First-principles data

Compound  Space group  Method  Remark  Result
Ti5Zr4As2  Pbam  LDA  -  net moment per formula unit 0.00 μB
Co3NCl2I  Pm  r2SCAN  another spin order may be lower  total magnetic moment 5.00 μB/formula unit
Sb2PoTe2  R-3m  r²SCAN+D4  -  net magnetic moment 0.00 μB/formula unit
mullite-type Ga4Bi2O9  -  r2SCAN  -  total moment μ_tot 0.00 μB per formula unit